First-principles data

LDA predicts that Al4 As1 P3 (P-43m) has a cell volume V (8 atoms) of 164.8 Å³.

PBE predicts that PrIrAl4Si2 (P4/mmm) has a cell volume V (Z = 1) of 146.9 Å³ and a volume per atom of 18.36 Å³.

MACE-MPA-0+D3(BJ) (machine-learned potential) predicts that Bi2 Cl1 I1 O2 (Pmn21) has a cell volume V of 268.8 Å³ and a number of formula units Z of 2.

r2SCAN gives Cu4 Mo1 Pt5 (P4/mmm) a cell volume V (Z = 1) of 138.0 Å³ and a volume per atom of 13.80 Å³.

r2SCAN gives Ir3 Rh3 V2 (Amm2) a cell volume V of 217.4 Å³ and a number of formula units Z of 2.

r2SCAN predicts that Ca1 Cd1 Sn1 (F-43m) has a cell volume V (12 atoms) of 336.1 Å³.

r2SCAN predicts that Ir1 Na1 S2 (R-3m) has a cell volume V (hexagonal axes, 12 atoms) of 213.0 Å³.

HSE06 predicts that Ca1 Cd1 O2 (R-3m) has a cell volume V (hexagonal axes, Z = 3) of 160.0 Å³.

PET-OMat-S (machine-learned potential) predicts that Cu4 Pd1 Sr1 (P-6m2) has a cell volume V of 99.91 Å³ and a number of atoms in the cell of 6.

rev-vdW-DF2 predicts that Bi1 Sb3 Te6 (R3m) has a cell volume V (hexagonal axes, 30 atoms) of 999.6 Å³.

SCAN predicts that Be1 Mg1 P4 Sn2 (I-42m) has a cell volume V (16 atoms) of 354.7 Å³.

r2SCAN+rVV10 predicts that BeSn2N2 (P21) has a cell volume V (20 atoms) of 297.4 Å³.

r2SCAN+rVV10 gives barium bisulfide (P-3m1) a cell volume V of 122.8 Å³, a number of atoms in the cell of 5 and a volume per atom of 24.57 Å³.

r2SCAN gives Hf1 N2 Zr1 (R-3m) a cell volume V (hexagonal axes) of 426.6 Å³, a number of formula units Z of 9 and a volume per atom of 11.85 Å³.

GFN1-xTB (tight binding) gives Ge2 Si1 Sn1 (P31m) a cell volume V of 307.6 Å³, a number of atoms in the cell of 12 and a volume per atom of 25.63 Å³.

PET-MAD-S 1.6 (machine-learned potential) predicts that lutetium polonide (P63/mmc) has a cell volume V of 118.8 Å³, a number of atoms in the cell of 4 and a volume per atom of 29.71 Å³.

optB88-vdW predicts that NbIr (P4/mmm) has a cell volume V of 32.16 Å³, a number of atoms in the cell of 2 and a volume per atom of 16.08 Å³.

r2SCAN predicts that Ag2 Be1 Ge1 S4 (I-4) has a cell volume V of 315.8 Å³, a number of atoms in the cell of 16 and a volume per atom of 19.74 Å³.

r2SCAN gives RhPdAuBi (F-43m) a cell volume V (16 atoms) of 283.7 Å³ and a volume per atom of 17.73 Å³.

r2SCAN gives Al1 Co6 Ni16 Sc6 (Fm-3m) a cell volume V of 1499 Å³, a number of formula units Z of 4 and a volume per atom of 12.92 Å³.

MACE-MPA-0+D3(BJ) (machine-learned potential) predicts that Br7 I1 V4 (P3m1) (remark: not the ground state) has a cell volume V of 314.3 Å³ and a number of formula units Z of 1.

MACE-MPA-0 (machine-learned potential) predicts that In3GaN4 (Cm) has a cell volume V of 239.1 Å³, a number of atoms in the cell of 16 and a volume per atom of 14.94 Å³.

r2SCAN gives Ca3 Ga3 Ru1 (C2/m) a cell volume V of 658.3 Å³ and a number of atoms in the cell of 28.

r2SCAN+rVV10 gives thallous chloride (I41/amd) a cell volume V of 477.0 Å³ and a number of atoms in the cell of 16.

HSE06 gives Br1 Li4 N1 (R-3m) a cell volume V (hexagonal axes, Z = 3) of 242.7 Å³.

r2SCAN gives Au2 La1 Zn3 (P6/mmm) a cell volume V of 115.0 Å³ and a number of formula units Z of 1.

PBE gives Fe2ZnN (P63/mmc) a cell volume V of 84.56 Å³ and a number of formula units Z of 2.

r2SCAN gives Fe3Pt2Ni (P3m1) a cell volume V of 79.41 Å³ and a number of formula units Z of 1.

PBE+D3(BJ) gives Mg1 O3 Zn2 (Ama2) a cell volume V (24 atoms) of 354.5 Å³.

mBEEF gives delafossite silver indium oxide a cell volume V (hexagonal axes, 12 atoms) of 180.1 Å³.

r2SCAN gives PtPdAgGa (P4mm) a cell volume V of 61.16 Å³ and a number of formula units Z of 1.

PBE+D3(BJ) predicts that Cu1 Ga1 S1 Te1 (Pm) has a cell volume V (8 atoms) of 189.3 Å³.